DFT results

When Ba vacancy in Ba8In8O19 (Cm) (site 4b at 0.02 0.36 0.99, in the growth that favours it most) is calculated with r²SCAN with HSE06 band edges (remark: further charges may be stable), the formation energy E_f of the defect with charge 0 for a Fermi level at the top of the valence band is 4.42 eV, the formation energy E_f of the defect with charge -1 for a Fermi level at the top of the valence band is 5.96 eV and the formation energy E_f of the defect with charge -2 for a Fermi level at the top of the valence band is 6.87 eV. We ran DFT (r2SCAN) on tetragonal LaCrGa5 (P4/mmm, no. 123) and found that its plasma frequency ωp is 3.34 eV, its square root of the mean-square Fermi velocity is 4.91 ×10⁵ m/s, its product of resistivity and mean free path is 23.8 ×10⁻¹⁶ Ω m², its min. plasma freq. is 2.34 eV, its largest principal value of ωp is 3.74 eV and its ρλ product along the best axis is 19.6 ×10⁻¹⁶ Ω m². When cubic NaMg6GaS8 (Fm-3m, no. 225) is calculated with r²SCANh, the V/N is 17.7 A^3/atom. We ran r²SCAN+rVV10 on orthorhombic VCrB4 (Pmma, no. 51) and found that its total magnetic moment per atom is 0.36 μB/atom. We ran DFT (r2SCAN) on amorphous Ni63Ta37 (remark: a learned potential made the glass) and found that its mass per unit volume is 13.008 g/cm3, its mean coordination number ⟨r⟩ is 12.251, its average nearest-neighbor bond length is 2.660 Å and its formation energy per atom (E_form) is -0.151 eV/atom. When orthorhombic Zr4AuC2 (Cmcm, no. 63) is calculated with DFT (r2SCAN), the shear modulus G is 92.2 GPa, the Young's modulus of elasticity is 234 GPa, the Poisson ratio (ν) is 0.27, the crystal density is 8.28 g/cm3, the inverse volume compressibility is 169 GPa and the universal elastic anisotropy (AU) is 0.18. When orthorhombic AcMg2VN4 (Pmn2_1, no. 31) is calculated with DFT (r2SCAN), the n(N 2p) per atom summed over filled states is 4.3 and the centre of gravity of the occupied N 2p states with respect to the top of the valence band is -1.99 eV. When a random alloy of BaMo0.25Nb0.75O3 (Pm-3m) is calculated with r²SCAN+U, the alloy mixing energy E_mix is -49.9 meV per atom, the enthalpic interaction parameter is -1.332 eV per shared site, the crystal density is 6.68 g/cm3 and the (V − V_Vegard)/V_Vegard is 1.1 %. We ran DFT (r2SCAN) on trigonal Ti2Au4Cd3 (P-3m1, no. 164) and found that its V/N is 18.1 A^3/atom. We ran DFT-PBEsol on orthorhombic SbAl4PAs4 (Imm2, no. 44) and found that its V/N is 24.2 A^3/atom. When AgScSeS (R3m) is calculated with DFT (r2SCAN), the rms vibrational amplitude of silver along a single axis at T = 0 K is 0.060 Å, the rms vibrational amplitude of scandium along a single axis at T = 0 K is 0.049 Å, the rms vibrational amplitude of selenium along a single axis at T = 0 K is 0.043 Å and the rms vibrational amplitude of sulfur along a single axis at T = 0 K is 0.052 Å. We ran PET-OMat-S (machine-learned potential) on tetragonal yttrium dicarbide (I4/mmm, no. 139) (+2% isotropic strain within the (001) plane) and found that its E_strained − E_unstrained is 8.022 meV per atom and its direction-averaged in-plane stress σip (positive for tension) is 4.425 GPa. When interstitial O in tetragonal Sr2PtTiO6 (I4/m, no. 87) is calculated with r²SCAN, against HSE06's band edges, the acceptor level above the VBM is 2.09 eV and the deepest defect transition level, from the nearer of the VBM and CBM is 0.50 eV. When tetragonal CrPd12Au3 (P4/mmm, no. 123) is calculated with DFT (r2SCAN), the D(EF) with spin-orbit interaction is 1.40 per eV per atom. When monoclinic Tl4SnS4 (P2_1/c, no. 14) is calculated with r²SCAN+rVV10, the electron density-of-states effective mass is 1.5 m_e, the conduction band effective density of states Nc at 300 K is 4.7e+19 cm^-3, the energy distance from the lowest conduction band to the next is 0.00 eV, the effective hole mass is 1.6 m_e, the hole DOS effective mass is 3.2 m_e and the VB effective density of states at 300 K is 1.5e+20 cm^-3. When rhombohedral Ti2Cr3Fe (R-3m, no. 166) is calculated with DFT (r2SCAN), the saturation magnetisation μ_0M_s is 0.29 T and the spin polarisation P(EF) is 34 %. When rhombohedral La2Ni3Ge (R-3m, no. 166) is calculated with PBEsol+DMFT, the largest long-lived d-shell local moment in the paramagnetic state is 0.096 Bohr magnetons, the max. d-shell μ_inst is 1.027 Bohr magnetons and the quasiparticle mass enhancement 1/Z is 1.303. We ran DFT (r2SCAN) on InSnZrZnOx glass (In:Sn:Zr:Zn = 67:17:10:6) (remark: a learned potential made the glass) and found that its εs is 16.2. When a F substitutional on O in triclinic Sc11Nb3O24 (P1, no. 1) (Wyckoff position 1a at (0.31, 0.76, 0.12), chemical potentials most favourable to the defect) is calculated with r²SCAN with HSE06 band edges (remark: further charges may be stable), the formation energy with the Fermi level at midgap is -0.99 eV. We ran r²SCAN+rVV10 on tetragonal FrYSe4 (P4/nbm, no. 125) and found that its electron density-of-states effective mass is 1.8 m_e, its conduction band effective density of states Nc at 300 K is 6.3e+19 cm^-3, its energy distance from the lowest conduction band to the next is 0.33 eV, its effective hole mass is 0.46 m_e, its hole DOS effective mass is 1.2 m_e and its VB effective density of states at 300 K is 3.2e+19 cm^-3. We ran r²SCAN+rVV10 on rhombohedral PaHSeCl (R3m, no. 160) and found that its interband contribution to ε2 at 3 eV is 4.2 and its interband contribution to ε2 at 5 eV is 2.2. We ran hybrid DFT (HSE06) on a Mg substitutional on As in monoclinic diarsenic triselenide (As2Se3) (C2/m, no. 12) (4i site at (0.3, 0, 0.86)) (remark: further charges may be stable) and found that its transition level ε(-1/+1) measured from the VBM is 0.04 eV and its transition level ε(-1/+1) measured down from the CBM is 0.97 eV. When rhombohedral FeAl(BO3)2 (R-3, no. 148) is calculated with r²SCAN+U, the cV(298 K) is 0.730 J/(g K). When tetragonal Cs2CuH5 (I4mm, no. 107) is calculated with r²SCAN shifted to the HSE06 gap, the static refractive index n(0) is 1.73, the electronic part of the relative permittivity (εel) is 3.00, the refractive index at a wavelength of 589 nm is 1.82, the long-wavelength refractive-index anisotropy is 0.018, the birefringence at 589 nm is 0.035 and the absorption threshold for vertical transitions at α = 1 μm⁻¹ is 2.36 eV.